Computed values

| Compound | Space group | Functional | Remark | Result |
|---|---|---|---|---|
| KNaPuCl6 | P-31c | r2SCAN+rVV10 | - | total magnetic moment 4.00 μB per formula unit |
| NaCu3O2 | Ibam | PBE | - | total spin moment per formula unit 0.00 μB |
| LuCuAs₂ | P4/nmm | r2SCAN+rVV10 | - | net magnetic moment 0.00 μB/formula unit |
| Bi₂TeO₆ | Cmce | r2SCAN | - | net magnetisation 0.00 μB per formula unit |
| Na₂CuAs | Cmcm | r2SCAN+rVV10 | - | net magnetic moment 0.00 μB/formula unit |
| Tutton salt Tl₂Mn(SeO₄)₂·6H₂O | - | r2SCAN+U | - | magnetic moment 5.00 μB/formula unit |
| Fe₂Pt₂PdNi₂ | C2/m | PBEsol | - | total magnetic moment 8.07 μB/formula unit |
| Mn₂Fe₄SiGe | P4/mmm | PBEsol | another spin order may be lower | magnetic moment 6.01 μB per formula unit |